First-principles data

When Ba₂Cu₇As₆O₂₄ [P-1] is calculated with r2SCAN+U with independent particles and r2SCAN+U's gap, at long wavelengths, the Δn(ω→0) in the IPA is 0.096 and the long-wavelength refractive index (IPA) is 1.98.